Boltzmann equation in r²SCAN+rVV10 run on Te8S (C2), temperature: 300 finished: mean lattice thermal conductivity at 300 K by the Boltzmann equation in r2SCAN = 1.10 W/(m K), lattice thermal conductivity in its worst direction at 300 K by the Boltzmann equation in r2SCAN = 0.79 W/(m K), ratio of the best direction's lattice thermal conductivity to the worst's at 300 K by the Boltzmann equation in r2SCAN = 2.08, mean width of the phonons, as a share of their frequency, at 300 K by the Boltzmann equation in r2SCAN = 2.45 %, share of the lattice thermal conductivity that is tunnelling between modes at 300 K by the Boltzmann equation in r2SCAN = 7.81 %
Boltzmann equation in r²SCAN run on Li2CuNbSe2S2 (Cmm2), temperature: 300 finished: mean lattice thermal conductivity at 300 K by the Boltzmann equation in r2SCAN = 4.41 W/(m K), lattice thermal conductivity in r2SCAN at 300 K in the worst direction = 2.32 W/(m K), ratio of the lattice thermal conductivity in r2SCAN at 300 K in the best direction to that in the worst = 3.6, mean width of the phonons, as a share of their frequency, in r2SCAN at 300 K = 3.6 %, share of the lattice thermal conductivity that is tunnelling between modes at 300 K by the Boltzmann equation in r2SCAN = 1.85 %
Boltzmann equation in r²SCAN run on Mg2IrTcO6 (P2_1/c), temperature: 300 (remark: without scattering by electrons or spins; metallic, and in good metals electrons carry most of the heat; the lattice part leaves out scattering by electrons, so may be too high) finished: mean lattice thermal conductivity at 300 K by the Boltzmann equation in r2SCAN = 3.87 W/(m K), lattice thermal conductivity in its worst direction at 300 K by the Boltzmann equation in r2SCAN = 2.99 W/(m K), ratio of the best direction's lattice thermal conductivity to the worst's at 300 K by the Boltzmann equation in r2SCAN = 1.49
Boltzmann equation in r²SCAN+rVV10 run on Sc2TeS2 (Immm), temperature: 300 finished: mean lattice thermal conductivity at 300 K by the Boltzmann equation in r2SCAN = 6.58 W/(m K), lattice thermal conductivity in its worst direction at 300 K by the Boltzmann equation in r2SCAN = 4.56 W/(m K), ratio of the best direction's lattice thermal conductivity to the worst's at 300 K by the Boltzmann equation in r2SCAN = 1.74, mean width of the phonons, as a share of their frequency, at 300 K by the Boltzmann equation in r2SCAN = 3.15 %, share of the lattice thermal conductivity that is tunnelling between modes at 300 K by the Boltzmann equation in r2SCAN = 2.40 %
Boltzmann equation in r²SCAN run on La2O2(O2) (C2/m), temperature: 300, grain: 20 finished: mean lattice thermal conductivity at 300 K by the Boltzmann equation in r2SCAN = 8.57 W/(m K), lattice thermal conductivity in its worst direction at 300 K by the Boltzmann equation in r2SCAN = 6.59 W/(m K), ratio of the best direction's lattice thermal conductivity to the worst's at 300 K by the Boltzmann equation in r2SCAN = 1.48, mean width of the phonons, as a share of their frequency, at 300 K by the Boltzmann equation in r2SCAN = 2.00 %, share of the lattice thermal conductivity that is tunnelling between modes at 300 K by the Boltzmann equation in r2SCAN = 2.00 %, mean lattice thermal conductivity in r2SCAN at 300 K in grains of 20 nm = 3.62 W/(m K)
Boltzmann equation in r²SCAN run on Mg2InO2(BO3) (P2/m), temperature: 300 finished: mean lattice thermal conductivity at 300 K by the Boltzmann equation in r2SCAN = 9.68 W/(m K), lattice thermal conductivity in its worst direction at 300 K by the Boltzmann equation in r2SCAN = 4.80 W/(m K), ratio of the best direction's lattice thermal conductivity to the worst's at 300 K by the Boltzmann equation in r2SCAN = 2.85, mean width of the phonons, as a share of their frequency, at 300 K by the Boltzmann equation in r2SCAN = 1.90 %, share of the lattice thermal conductivity that is tunnelling between modes at 300 K by the Boltzmann equation in r2SCAN = 5.00 %
Boltzmann equation in r²SCAN run on LiCu2TaS4 (P-42m), temperature: 300 finished: mean lattice thermal conductivity at 300 K by the Boltzmann equation in r2SCAN = 5.04 W/(m K), lattice thermal conductivity in r2SCAN at 300 K in the worst direction = 1.97 W/(m K), ratio of the lattice thermal conductivity in r2SCAN at 300 K in the best direction to that in the worst = 3.3, mean width of the phonons, as a share of their frequency, in r2SCAN at 300 K = 3.4 %, share of the lattice thermal conductivity that is tunnelling between modes at 300 K by the Boltzmann equation in r2SCAN = 2.27 %
Boltzmann equation in r²SCAN+rVV10 run on MgCd2Sb6 (F222), temperature: 300 finished: mean lattice thermal conductivity at 300 K by the Boltzmann equation in r2SCAN = 1.55 W/(m K), lattice thermal conductivity in its worst direction at 300 K by the Boltzmann equation in r2SCAN = 1.24 W/(m K), ratio of the best direction's lattice thermal conductivity to the worst's at 300 K by the Boltzmann equation in r2SCAN = 1.59, mean width of the phonons, as a share of their frequency, at 300 K by the Boltzmann equation in r2SCAN = 2.11 %